Calculated properties

Formula	Space group	Case	Theory	Remark	Result
SrNi6As2	P4/mmm	-	r2SCAN meta-GGA	metallic, and in good metals electrons carry most of the heat	bulk over shear modulus 3.57; longitudinal sound speed 4.16 km/s; transverse sound speed 1.88 km/s; mean sound speed 2.12 km/s; Debye temperature 256 K; minimum lattice thermal conductivity 0.73 W/(m K)
tetragonal NdCuSb₂	P4/nmm, #129	-	r2SCAN meta-GGA	-	phonon energy below which half of the resistivity at 77 K lies 12 meV
tetragonal PdAuSn₄	P4/mmm, #123	-	r2SCAN meta-GGA	-	permittivity at 633 nm (ε1) -21; permittivity at 633 nm (ε2) 18
orthorhombic Ba₂MgP₂	Ibam, #72	free carriers (electrons)	HSE06 with spin–orbit coupling	-	highest power factor over relaxation time (with a coefficient of at least 100 microvolt per K, 300 K) 3.0 ×10¹⁰ W/(m K² s); highest power factor over relaxation time (with a coefficient of at least 100 microvolt per K, 600 K) 9.4 ×10¹⁰ W/(m K² s)
tetragonal La₂ZnGa₃Al₄	P4̄m2, #115	-	r2SCAN meta-GGA	-	states at the Fermi level per eV per atom of its element (La 5d) 0.66; states at the Fermi level per eV per atom of its element (La 4f) 0.16; states at the Fermi level per eV per atom of its element (Zn 3d) 0.015; states at the Fermi level per eV per atom of its element (Ga 4s) 0.064; states at the Fermi level per eV per atom of its element (Ga 4p) 0.19; states at the Fermi level per eV per atom of its element (Al 3p) 0.22
monoclinic Mg₅CdO₆	C2/m, #12	Mgᵢ defect	DD-RSH-CAM	further charges may be stable	transition level above valence band (+2/+1) 5.78 eV; transition level below conduction band (+2/+1) 0.47 eV
tetragonal Al₂SiS	I4̄2d, #122	free carriers (electrons)	r2SCAN with spin–orbit coupling	-	highest power factor over relaxation time (with a coefficient of at least 100 microvolt per K, 300 K) 4.8 ×10¹⁰ W/(m K² s); highest power factor over relaxation time (with a coefficient of at least 100 microvolt per K, 600 K) 18 ×10¹⁰ W/(m K² s)
CoPdPt6Ge4	Pm	-	r2SCAN meta-GGA	-	density of states within about 0.4 eV of the Fermi level 0.322 states/eV per atom